First-principles data

[DFT (r2SCAN)] intermetallic La4Pd12Au (space group Im-3m): imaginary dielectric function ε_2 (interband only) at 0.5 eV = 18, imaginary dielectric function ε_2 (interband only) at 0.75 eV = 16, imaginary dielectric function ε_2 (interband only) at 1 eV = 15, imaginary dielectric function ε_2 (interband only) at 1.25 eV = 16, imaginary dielectric function ε_2 (interband only) at 1.5 eV = 19, imaginary dielectric function ε_2 (interband only) at 2 eV = 16
[DFT (r2SCAN)] intermetallic LaMg9Pd3 (space group C2/m): imaginary dielectric function ε_2 (interband only) at 0.5 eV = 147, imaginary dielectric function ε_2 (interband only) at 0.75 eV = 75, imaginary dielectric function ε_2 (interband only) at 1 eV = 44, imaginary dielectric function ε_2 (interband only) at 1.25 eV = 26, imaginary dielectric function ε_2 (interband only) at 1.5 eV = 17, imaginary dielectric function ε_2 (interband only) at 2 eV = 13
[DFT (r2SCAN)] intermetallic Zr3Al (space group Pm-3n): imaginary dielectric function ε_2 (interband only) at 3 eV = 12, imaginary dielectric function ε_2 (interband only) at 5 eV = 7.0
[DFT (r2SCAN)] La2MgPt3Si4 (lanthanum magnesium platinum silicide) (space group P-4m2): imaginary dielectric function ε_2 (interband only) at 0.5 eV = 51, imaginary dielectric function ε_2 (interband only) at 0.75 eV = 26, imaginary dielectric function ε_2 (interband only) at 1 eV = 19, imaginary dielectric function ε_2 (interband only) at 1.25 eV = 16, imaginary dielectric function ε_2 (interband only) at 1.5 eV = 14, imaginary dielectric function ε_2 (interband only) at 2 eV = 14
[DFT (r2SCAN)] Mn2TaSi (manganese tantalum silicide) (space group Fm-3m): imaginary dielectric function ε_2 (interband only) at 0.5 eV = 26, imaginary dielectric function ε_2 (interband only) at 0.75 eV = 5.7, imaginary dielectric function ε_2 (interband only) at 1 eV = 1.4, imaginary dielectric function ε_2 (interband only) at 1.25 eV = 3.1, imaginary dielectric function ε_2 (interband only) at 1.5 eV = 7.1, imaginary dielectric function ε_2 (interband only) at 2 eV = 18
[DFT (r2SCAN)] intermetallic Sc2WRh9 (space group P4/mmm): imaginary dielectric function ε_2 (interband only) at 0.5 eV = 69, imaginary dielectric function ε_2 (interband only) at 0.75 eV = 54, imaginary dielectric function ε_2 (interband only) at 1 eV = 63, imaginary dielectric function ε_2 (interband only) at 1.25 eV = 55, imaginary dielectric function ε_2 (interband only) at 1.5 eV = 44, imaginary dielectric function ε_2 (interband only) at 2 eV = 35
[DFT (r2SCAN)] ScMoB2 (scandium molybdenum boride) (space group Amm2): imaginary dielectric function ε_2 (interband only) at 0.5 eV = 21, imaginary dielectric function ε_2 (interband only) at 0.75 eV = 7.9, imaginary dielectric function ε_2 (interband only) at 1 eV = 2.8, imaginary dielectric function ε_2 (interband only) at 1.25 eV = 5.7, imaginary dielectric function ε_2 (interband only) at 1.5 eV = 12, imaginary dielectric function ε_2 (interband only) at 2 eV = 17
[DFT (r2SCAN)] intermetallic YbCu4Cd (space group F-43m): imaginary dielectric function ε_2 (interband only) at 3 eV = 8.0, imaginary dielectric function ε_2 (interband only) at 5 eV = 4.0
[DFT (r2SCAN)] intermetallic Zr2Cu4Zn5 (space group Fmmm): imaginary dielectric function ε_2 (interband only) at 3 eV = 11, imaginary dielectric function ε_2 (interband only) at 5 eV = 8.2
[DFT (r2SCAN)] manganese disilicide (space group P4/mmm): imaginary dielectric function ε_2 (interband only) at 0.5 eV = 2.9, imaginary dielectric function ε_2 (interband only) at 0.75 eV = 17, imaginary dielectric function ε_2 (interband only) at 1 eV = 14, imaginary dielectric function ε_2 (interband only) at 1.25 eV = 10, imaginary dielectric function ε_2 (interband only) at 1.5 eV = 9.0, imaginary dielectric function ε_2 (interband only) at 2 eV = 16
[DFT (r2SCAN)] intermetallic CoPd8 (space group I4/mmm): imaginary dielectric function ε_2 (interband only) at 3 eV = 10, imaginary dielectric function ε_2 (interband only) at 5 eV = 5.1
[DFT (r2SCAN)] intermetallic Pd5AgGa3 (space group P6_3/mcm): imaginary dielectric function ε_2 (interband only) at 0.5 eV = 111, imaginary dielectric function ε_2 (interband only) at 0.75 eV = 45, imaginary dielectric function ε_2 (interband only) at 1 eV = 32, imaginary dielectric function ε_2 (interband only) at 1.25 eV = 24, imaginary dielectric function ε_2 (interband only) at 1.5 eV = 16, imaginary dielectric function ε_2 (interband only) at 2 eV = 11
[DFT (r2SCAN)] Y6Ag5Sn (space group Immm): imaginary dielectric function ε_2 (interband only) at 3 eV = 8.7, imaginary dielectric function ε_2 (interband only) at 5 eV = 5.2
[DFT (r2SCAN)] intermetallic BaAg3Ga2 (space group C2/m): imaginary dielectric function ε_2 (interband only) at 3 eV = 6.7, imaginary dielectric function ε_2 (interband only) at 5 eV = 5.8
[DFT (r2SCAN)] intermetallic Ca2CuSn2 (space group C2/m): imaginary dielectric function ε_2 (interband only) at 3 eV = 13, imaginary dielectric function ε_2 (interband only) at 5 eV = 6.2
[DFT (r2SCAN)] CaPd4Al3 (space group R-3m): imaginary dielectric function ε_2 (interband only) at 0.5 eV = 93, imaginary dielectric function ε_2 (interband only) at 0.75 eV = 36, imaginary dielectric function ε_2 (interband only) at 1 eV = 19, imaginary dielectric function ε_2 (interband only) at 1.25 eV = 13, imaginary dielectric function ε_2 (interband only) at 1.5 eV = 13, imaginary dielectric function ε_2 (interband only) at 2 eV = 10
[DFT (r2SCAN)] Pd3AuZn4 (space group P4/mmm): imaginary dielectric function ε_2 (interband only) at 3 eV = 6.6, imaginary dielectric function ε_2 (interband only) at 5 eV = 5.7
[DFT (r2SCAN)] intermetallic ScPtAg (space group Cmcm): imaginary dielectric function ε_2 (interband only) at 0.5 eV = 29, imaginary dielectric function ε_2 (interband only) at 0.75 eV = 27, imaginary dielectric function ε_2 (interband only) at 1 eV = 26, imaginary dielectric function ε_2 (interband only) at 1.25 eV = 22, imaginary dielectric function ε_2 (interband only) at 1.5 eV = 21, imaginary dielectric function ε_2 (interband only) at 2 eV = 16
[DFT (r2SCAN)] Sr2AgSi3 (strontium silver silicide) (space group Fmmm): imaginary dielectric function ε_2 (interband only) at 0.5 eV = 8.6, imaginary dielectric function ε_2 (interband only) at 0.75 eV = 13, imaginary dielectric function ε_2 (interband only) at 1 eV = 20, imaginary dielectric function ε_2 (interband only) at 1.25 eV = 11, imaginary dielectric function ε_2 (interband only) at 1.5 eV = 8.5, imaginary dielectric function ε_2 (interband only) at 2 eV = 11
[DFT (r2SCAN)] Mg3ZnAl3Ge2 (magnesium zinc aluminum germanide) (space group P-62m): imaginary dielectric function ε_2 (interband only) at 0.5 eV = 88, imaginary dielectric function ε_2 (interband only) at 0.75 eV = 25, imaginary dielectric function ε_2 (interband only) at 1 eV = 12, imaginary dielectric function ε_2 (interband only) at 1.25 eV = 29, imaginary dielectric function ε_2 (interband only) at 1.5 eV = 40, imaginary dielectric function ε_2 (interband only) at 2 eV = 41
[DFT (r2SCAN)] intermetallic Ta3Cr (space group Immm): imaginary dielectric function ε_2 (interband only) at 3 eV = 19, imaginary dielectric function ε_2 (interband only) at 5 eV = 14
[DFT (r2SCAN)] intermetallic Sc3Zr4Al (space group Immm): imaginary dielectric function ε_2 (interband only) at 3 eV = 14, imaginary dielectric function ε_2 (interband only) at 5 eV = 6.4
[DFT (r2SCAN)] La2RhAgC (lanthanum rhodium silver carbide) (space group P4/mmm): imaginary dielectric function ε_2 (interband only) at 3 eV = 6.2, imaginary dielectric function ε_2 (interband only) at 5 eV = 6.0
[DFT (r2SCAN)] Sr2CoZnN (strontium cobalt zinc nitride) (space group P4/mmm): imaginary dielectric function ε_2 (interband only) at 0.5 eV = 41, imaginary dielectric function ε_2 (interband only) at 0.75 eV = 35, imaginary dielectric function ε_2 (interband only) at 1 eV = 28, imaginary dielectric function ε_2 (interband only) at 1.25 eV = 17, imaginary dielectric function ε_2 (interband only) at 1.5 eV = 9.1, imaginary dielectric function ε_2 (interband only) at 2 eV = 9.6
[r²SCAN+rVV10] NiIrSe4 (nickel iridium selenide) (space group C2/m): imaginary dielectric function ε_2 (interband only) at 3 eV = 12, imaginary dielectric function ε_2 (interband only) at 5 eV = 5.0
[DFT (r2SCAN)] intermetallic Rh4Pt4In (space group I4/mmm): imaginary dielectric function ε_2 (interband only) at 0.5 eV = 177, imaginary dielectric function ε_2 (interband only) at 0.75 eV = 88, imaginary dielectric function ε_2 (interband only) at 1 eV = 51, imaginary dielectric function ε_2 (interband only) at 1.25 eV = 37, imaginary dielectric function ε_2 (interband only) at 1.5 eV = 34, imaginary dielectric function ε_2 (interband only) at 2 eV = 25
[DFT (r2SCAN)] intermetallic ScRh5Ga4 (space group P4/mmm): imaginary dielectric function ε_2 (interband only) at 0.5 eV = 28, imaginary dielectric function ε_2 (interband only) at 0.75 eV = 33, imaginary dielectric function ε_2 (interband only) at 1 eV = 31, imaginary dielectric function ε_2 (interband only) at 1.25 eV = 26, imaginary dielectric function ε_2 (interband only) at 1.5 eV = 19, imaginary dielectric function ε_2 (interband only) at 2 eV = 17
[DFT (r2SCAN)] Sc5Si2Bi2 (space group Cmce): imaginary dielectric function ε_2 (interband only) at 3 eV = 12, imaginary dielectric function ε_2 (interband only) at 5 eV = 11
[DFT (r2SCAN)] La2Ir3ZnP4 (lanthanum iridium zinc phosphide) (space group P-4m2): imaginary dielectric function ε_2 (interband only) at 0.5 eV = 43, imaginary dielectric function ε_2 (interband only) at 0.75 eV = 29, imaginary dielectric function ε_2 (interband only) at 1 eV = 23, imaginary dielectric function ε_2 (interband only) at 1.25 eV = 18, imaginary dielectric function ε_2 (interband only) at 1.5 eV = 15, imaginary dielectric function ε_2 (interband only) at 2 eV = 11
[DFT (r2SCAN)] intermetallic Nb12Ga3Sn (space group Pmmm): imaginary dielectric function ε_2 (interband only) at 3 eV = 23, imaginary dielectric function ε_2 (interband only) at 5 eV = 10
[DFT (r2SCAN)] Hf2GaN (hafnium gallium nitride) (space group P6_3/mmc): imaginary dielectric function ε_2 (interband only) at 0.5 eV = 31, imaginary dielectric function ε_2 (interband only) at 0.75 eV = 23, imaginary dielectric function ε_2 (interband only) at 1 eV = 24, imaginary dielectric function ε_2 (interband only) at 1.25 eV = 26, imaginary dielectric function ε_2 (interband only) at 1.5 eV = 23, imaginary dielectric function ε_2 (interband only) at 2 eV = 19
[r²SCAN+rVV10] intermetallic BaAgZnBi2 (space group I-4m2): imaginary dielectric function ε_2 (interband only) at 3 eV = 15, imaginary dielectric function ε_2 (interband only) at 5 eV = 6.2